We ran DFT-r2SCAN on Ni9PtGe2 in #123 and found that its conventional cell volume (Z = 1) is 136.1 Å³. We ran r2SCAN+rVV10 on CdSnSeBr2 in #62 and found that its cell volume V (Z = 4) is 572.6 Å³ and its volume per atom is 28.63 Å³. When MgZnGeS4 in #82 is calculated with DFT-r2SCAN, the volume of the conventional unit cell is 305.1 Å³ and the number of atoms in the cell is 14. We ran DFT-r2SCAN on Na2EuO3 in #15 and found that its cell volume V (48 atoms) is 661.4 Å³. We ran r2SCANh on Ag24Sb7SiS32 in Cm and found that its unit-cell volume is 3055 Å³ and its number of formula units Z is 2. We ran DFT-PBEsol on La2O3 in #62 and found that its volume of the conventional unit cell is 308.4 Å³ and its number of atoms in the cell is 20. We ran DFT-r2SCAN on Gd2Li2In in P4/mbm and found that its conventional cell volume (10 atoms) is 242.4 Å³. When Ti17W16B32C17 in P-6m2 is calculated with DFT-r2SCAN, the volume of the unit cell is 761.0 Å³ and the number of formula units Z is 1. We ran r2SCAN+SOC on AuIn2Ga in #160 and found that its cell volume (hexagonal axes) is 279.2 Å³ and its number of formula units Z is 3. We ran DFT-PBE on PrHg2 in #191 (remark: not the ground state) and found that its cell volume V is 77.28 Å³, its number of formula units Z is 1 and its volume per atom is 25.76 Å³. We ran DFT-r2SCAN on LuInS3 in #36 and found that its unit-cell volume is 513.2 Å³ and its number of formula units Z is 4. When ZnMnSi2O6 in C2/c is calculated with r2SCAN+U, the unit cell volume is 461.6 Å³ and the number of formula units Z is 4. When simple cubic Ge in Pm-3m is calculated with PET-OMAD-S (machine-learned potential), the cell volume is 18.86 Å³ and the number of atoms in the cell is 1. We ran DFT-r2SCAN on Al2Ge2O7 in C2/c and found that its volume of the unit cell (Z = 4) is 505.0 Å³ and its volume per atom is 11.48 Å³. We ran OFR2 on Au2CuVTe4 in #111 and found that its conventional cell volume (Z = 1) is 222.6 Å³. When cubic Laves phase CaPd2 is calculated with DFT (LDA), the volume of the conventional unit cell is 425.3 Å³ and the number of formula units Z is 8.